Computed values

* monoclinic Mg2Ni2Ga3 [C2/m]: DFT (r2SCAN) real part of the dielectric function at 633 nm -1.3, imaginary part of the dielectric constant at a wavelength of 633 nm 21
* CaRuSn [P4/nmm]: DFT (r2SCAN) minimum Ru–Sn interatomic distance 2.66 Å, minimum Ca–Ru interatomic distance 3.06 Å
* TiNbAsSe [Pmc21]: DFT-PBEsol computed energy band gap 0.00 eV
* monoclinic Ir6InB5 [C2/m]: DFT (r2SCAN) dNN(B–B) 1.80 Å, minimum Ir–B interatomic distance 2.07 Å, minimum In–B interatomic distance 2.65 Å
* monoclinic hafnium oxide [P21/c], Si_Hf-N_i complex: hybrid DFT (HSE06) (remark: N_i can rearrange into a lower defect) binding energy of the complex (Fermi level at the host's own trapped hole's level, positive means attraction) 2.68 eV, binding energy of the complex (EF = Ev + Eg/2, positive means attraction) 1.45 eV, binding energy of the complex (neutral defects, positive means attraction) 1.37 eV
* orthorhombic HgBeS2 [Pna21]: DFT (r2SCAN) mean atoms-in-molecules (AIM) charge on Hg 0.60 e, mean atoms-in-molecules (AIM) charge on Be 1.68 e, mean atoms-in-molecules (AIM) charge on S -1.14 e
* rhombohedral Rb4IO6 [R-3c]: hybrid DFT (HSE06) computed Eg (direct) 0.80 eV
* orthorhombic EuPdSn [Pnma], 151Eu nuclear gamma resonance (NGR) spectrum: DFT (r2SCAN) isomeric shift of Eu referred to EuF3 -7.8 mm/s, Eu quadrupole coupling constant 7.53 mm/s, electric field gradient (EFG) Vzz at europium nuclei 5.99 ×10²¹ V/m², EFG asymmetry parameter η at the Eu site 0.29